α-MnCl2·4H2O
functional: r2SCAN+U+rVV10
main component V_zz of the EFG tensor at Mn: 0.61 ×10²¹ V/m²
asymmetry parameter of the electric field gradient at Mn: 0.05
magnitude of the Mn quadrupole coupling constant: 4.90 MHz
highest pure quadrupole resonance frequency of manganese: 1.47 MHz